{"formula": "cubic Na3AsSe3", "sg": "#198", "xc": "r2SCAN+rVV10", "conventional cell volume (Z = 4) [Å³]": 684.6}
{"formula": "tetragonal CsZn4P3 (cesium zinc phosphide)", "sg": "#123", "xc": "r2SCAN+rVV10", "conventional cell volume (Z = 1) [Å³]": 167.8}